{"formula": "CoWP2", "sg": "P6_3/mmc", "xc": "isotropic Eliashberg theory in PBEsol", "superconducting T_c within the isotropic approximation to Eliashberg theory [K]": 0.8}